{"formula": "La6Ge2PN", "sg": "P2_1/c, No. 14", "xc": "r2SCAN+rVV10", "nearest neighbours (La–N) [Å]": 2.61, "nearest neighbours (La–P) [Å]": 2.91, "nearest neighbours (La–Ge) [Å]": 3.10}